Compound, Space group, Case, Theory, Dilatation ΔV/V [%]
infinite-layer CaCuO₂, -, P = 5 GPa, PBEsol, -3.672
wurtzite ZnS, P63mc, at 10 GPa, PBEsol, -9.663
HfSiC2, P3m1, at 2 GPa, PBEsol, -1.124
hexagonal InGaO₃, -, P = 3 GPa, PBEsol, -1.530
ScInN₂, "R3m, no. 160", P = 2.5 GPa, PBEsol, -1.686
NaInSe₂, "R3̄m, no. 166", P = 4 GPa, PBEsol, -7.715